Calculated properties

Within HSE06, Ir_Si in amorphous Si₀.₄N₀.₄O₀.₂ (mean over sites) (remark: this method missed its lab check in oxides; a learned potential made the glass) is found to have a vertical trap level above the valence band edge for q = +1 → 0 of 1.90 eV, an E_CBM − ε_vert(+1→0) of 2.78 eV, a vertical trap level above the valence band edge for q = 0 → -1 of 3.00 eV, an E_CBM − ε_vert(0→-1) of 1.69 eV, a vertical trap level above the valence band edge for q = -1 → 0 of 1.07 eV and an E_CBM − ε_vert(-1→0) of 3.61 eV.